At the r2SCAN level, AuLa2Si2 (C2/m) shows an energy above hull of 29 meV/atom, a cohesive energy of 4.98 eV/atom, a states at Fermi level of 0.47 per eV per atom, an unenhanced Sommerfeld coefficient of 5.50 mJ/(mol K²), a density of 7.22 g/cm³ and a formation energy with spin-orbit coupling of -0.876 eV/atom. At the r2SCAN level, Pd12ZnBi3 (P4/mmm) shows an energy above hull of 3 meV/atom, a cohesive energy of 3.87 eV/atom, a states at Fermi level of 0.25 per eV per atom, an unenhanced Sommerfeld coefficient of 9.3 mJ/(mol K²), a density of 12.35 g/cm³ and a formation energy with spin-orbit coupling of -0.230 eV/atom. According to r2SCAN, Mg6PdSn2 (P-62m) has an energy above hull of 43 meV/atom, a cohesive energy of 2.63 eV/atom, a states at Fermi level of 0.34 per eV per atom, an unenhanced Sommerfeld coefficient of 7.29 mJ/(mol K²), a density of 4.24 g/cm³ and a formation energy with spin-orbit coupling of -0.306 eV/atom. According to r2SCAN, SnCaGe (Cmcm) has an energy above hull of 104 meV/atom, a cohesive energy of 3.52 eV/atom, a states at Fermi level of 0.41 per eV per atom, an unenhanced Sommerfeld coefficient of 2.91 mJ/(mol K²), a density of 5.02 g/cm³ and a formation energy with spin-orbit coupling of -0.450 eV/atom. At the r2SCAN level, CuMn2CrN (P-4m2) shows an energy above hull of 99 meV/atom, a cohesive energy of 4.04 eV/atom, a states at Fermi level of 0.34 per eV per atom, an unenhanced Sommerfeld coefficient of 4.00 mJ/(mol K²) and a density of 6.56 g/cm³. According to r2SCAN+rVV10, Pt4PdTe8 (R-3m) has an energy above hull of 71 meV/atom, a cohesive energy of 4.11 eV/atom, a states at Fermi level of 0.39 per eV per atom, an unenhanced Sommerfeld coefficient of 12.0 mJ/(mol K²), a density of 9.35 g/cm³ and a formation energy with spin-orbit coupling of -0.324 eV/atom. At the r2SCAN level, IrCo2W (Cmcm) shows an energy above hull of 51 meV/atom, a cohesive energy of 6.24 eV/atom, a states at Fermi level of 0.48 per eV per atom, an unenhanced Sommerfeld coefficient of 4.56 mJ/(mol K²), a density of 16.25 g/cm³ and a formation energy with spin-orbit coupling of -0.098 eV/atom. At the r2SCAN level, Ga4Rh2La3 (C2/m) shows an energy above hull of 72 meV/atom, a cohesive energy of 4.57 eV/atom, a states at Fermi level of 0.72 per eV per atom, an unenhanced Sommerfeld coefficient of 15.21 mJ/(mol K²) and a density of 7.43 g/cm³. At the r2SCAN+rVV10 level, Sm4NBr2Cl3 (C2/m) shows an energy above hull of 3 meV/atom, a states at Fermi level of 0.04 per eV per atom, an unenhanced Sommerfeld coefficient of 1.0 mJ/(mol K²) and a density of 5.94 g/cm³. According to r2SCAN, Na2AcOsO6 (P21/c) has an energy above hull of 63 meV/atom, a cohesive energy of 5.06 eV/atom, a states at Fermi level of 0.32 per eV per atom, an unenhanced Sommerfeld coefficient of 7.6 mJ/(mol K²), a density of 6.69 g/cm³ and a formation energy with spin-orbit coupling of -1.976 eV/atom. According to r2SCAN, Fe3Ni (I4/mmm) has an energy above hull of 61 meV/atom, a cohesive energy of 4.67 eV/atom, a states at Fermi level of 0.51 per eV per atom, an unenhanced Sommerfeld coefficient of 4.80 mJ/(mol K²) and a density of 8.04 g/cm³. At the r2SCAN level, Au3Ag2Pd4 (C2/m) shows an energy above hull of 4 meV/atom, a cohesive energy of 3.71 eV/atom, a states at Fermi level of 0.41 per eV per atom, an unenhanced Sommerfeld coefficient of 8.73 mJ/(mol K²), a density of 14.01 g/cm³ and a formation energy with spin-orbit coupling of -0.113 eV/atom. At the r2SCAN+rVV10 level, ZrTeSe (P3m1) shows an energy above hull of 3 meV/atom, a cohesive energy of 5.04 eV/atom, a states at Fermi level of 0.06 per eV per atom, an unenhanced Sommerfeld coefficient of 0.45 mJ/(mol K²), a density of 5.81 g/cm³ and a formation energy with spin-orbit coupling of -1.308 eV/atom. At the r2SCAN level, Rh3V2Mg (P4/mmm) shows an energy above hull of 38 meV/atom, a cohesive energy of 5.02 eV/atom, a states at Fermi level of 0.66 per eV per atom, an unenhanced Sommerfeld coefficient of 9.42 mJ/(mol K²) and a density of 8.55 g/cm³. At the r2SCAN level, CuLa2Ca (P4/mmm) shows an energy above hull of 53 meV/atom, a cohesive energy of 3.49 eV/atom, a states at Fermi level of 0.89 per eV per atom, an unenhanced Sommerfeld coefficient of 8.36 mJ/(mol K²) and a density of 4.78 g/cm³. According to r2SCAN, LaY2S4 (Cmcm) has an energy above hull of 9 meV/atom, a cohesive energy of 5.87 eV/atom, a states at Fermi level of 0.24 per eV per atom, an unenhanced Sommerfeld coefficient of 3.92 mJ/(mol K²) and a density of 4.39 g/cm³. At the r2SCAN level, CoNi9Rh2 (P4/mmm) shows an energy above hull of 18 meV/atom, a cohesive energy of 4.78 eV/atom, a states at Fermi level of 1.01 per eV per atom, an unenhanced Sommerfeld coefficient of 28.7 mJ/(mol K²) and a density of 9.76 g/cm³. According to r2SCAN, PtRbTeO6 (P312) has an energy above hull of 40 meV/atom, a cohesive energy of 3.89 eV/atom, a states at Fermi level of 0.11 per eV per atom, an unenhanced Sommerfeld coefficient of 2.25 mJ/(mol K²), a density of 5.55 g/cm³ and a formation energy with spin-orbit coupling of -1.039 eV/atom. According to r2SCAN, Ti3ZrSb2As2 (P3m1) has an energy above hull of 6 meV/atom, a cohesive energy of 4.74 eV/atom, a states at Fermi level of 0.38 per eV per atom, an unenhanced Sommerfeld coefficient of 7.28 mJ/(mol K²), a density of 6.54 g/cm³ and a formation energy with spin-orbit coupling of -0.917 eV/atom. According to r2SCAN, VTbB4 (Pbam) has an energy above hull of 0.0 meV/atom, a states at Fermi level of 0.18 per eV per atom, an unenhanced Sommerfeld coefficient of 2.52 mJ/(mol K²) and a density of 6.97 g/cm³. According to r2SCAN, Ba2MgAg6In (C2/m) has an energy above hull of 98 meV/atom, a cohesive energy of 2.72 eV/atom, a states at Fermi level of 0.46 per eV per atom, an unenhanced Sommerfeld coefficient of 10.8 mJ/(mol K²) and a density of 6.46 g/cm³. According to r2SCAN, RuNb3Ta6 (P21/m) has an energy above hull of 27 meV/atom, a cohesive energy of 7.45 eV/atom, a states at Fermi level of 1.08 per eV per atom, an unenhanced Sommerfeld coefficient of 25.6 mJ/(mol K²), a density of 13.91 g/cm³ and a formation energy with spin-orbit coupling of -0.125 eV/atom. At the r2SCAN level, AgPd2Cr (P4/mmm) shows an energy above hull of 41 meV/atom, a cohesive energy of 3.73 eV/atom, a states at Fermi level of 0.60 per eV per atom, an unenhanced Sommerfeld coefficient of 5.64 mJ/(mol K²) and a density of 10.03 g/cm³. According to r2SCAN, Rh6Mn5Sb (Immm) has an energy above hull of 0.0 meV/atom, a cohesive energy of 4.78 eV/atom, a states at Fermi level of 0.49 per eV per atom, an unenhanced Sommerfeld coefficient of 13.9 mJ/(mol K²), a density of 9.72 g/cm³ and a formation energy with spin-orbit coupling of -0.498 eV/atom. At the r2SCAN level, ZnPd9Hf2 (P4/mmm) shows an energy above hull of 5 meV/atom, a cohesive energy of 4.98 eV/atom, a states at Fermi level of 0.48 per eV per atom, an unenhanced Sommerfeld coefficient of 13.6 mJ/(mol K²), a density of 12.39 g/cm³ and a formation energy with spin-orbit coupling of -0.719 eV/atom. According to r2SCAN, Ga4Au2Pd (C2/m) has an energy above hull of 64 meV/atom, a cohesive energy of 3.47 eV/atom, a states at Fermi level of 0.26 per eV per atom, an unenhanced Sommerfeld coefficient of 4.34 mJ/(mol K²), a density of 10.45 g/cm³ and a formation energy with spin-orbit coupling of -0.293 eV/atom. At the r2SCAN level, Rh3Y (P63/mmc) shows an energy above hull of 0.0 meV/atom, a cohesive energy of 5.71 eV/atom, a states at Fermi level of 0.81 per eV per atom, an unenhanced Sommerfeld coefficient of 7.64 mJ/(mol K²) and a density of 9.65 g/cm³. At the r2SCAN level, Ni9La3Si2 (Immm) shows an energy above hull of 94 meV/atom, a cohesive energy of 4.89 eV/atom, a states at Fermi level of 0.63 per eV per atom, an unenhanced Sommerfeld coefficient of 20.9 mJ/(mol K²) and a density of 7.40 g/cm³. According to r2SCAN, Ga2V8C3N3 (P-3m1) has an energy above hull of 59 meV/atom, a cohesive energy of 5.84 eV/atom, a states at Fermi level of 0.47 per eV per atom, an unenhanced Sommerfeld coefficient of 17.9 mJ/(mol K²) and a density of 6.26 g/cm³. At the r2SCAN level, MnLaC2 (Amm2) shows an energy above hull of 4 meV/atom, a cohesive energy of 5.89 eV/atom, a states at Fermi level of 0.23 per eV per atom, an unenhanced Sommerfeld coefficient of 2.16 mJ/(mol K²) and a density of 6.18 g/cm³. According to r2SCAN, PdSr3NaO6 (R-3c) has an energy above hull of 0.0 meV/atom, a cohesive energy of 4.64 eV/atom, a states at Fermi level of 0.41 per eV per atom, an unenhanced Sommerfeld coefficient of 10.7 mJ/(mol K²) and a density of 5.29 g/cm³. According to r2SCAN, Pd2Rh2Nb (Cmcm) has an energy above hull of 54 meV/atom, a cohesive energy of 5.51 eV/atom, a states at Fermi level of 0.73 per eV per atom, an unenhanced Sommerfeld coefficient of 8.65 mJ/(mol K²) and a density of 11.46 g/cm³.